DFT results

crystal	space group	system	functional	result
K2Rb2SeS	#31	+1% biaxial strain parallel to (010), zero out-of-plane strain	r2SCAN meta-GGA	elastic strain energy 1.004 meV/atom; mean in-plane stress (negative in compression) 0.459 GPa
Al2BaSe2Te2	#66	ε_[100] = -1%, uniaxial	DFT (PBEsol)	elastic strain energy 0.616 meV/atom; uniaxial stress (+ tensile, − compressive) -0.628 GPa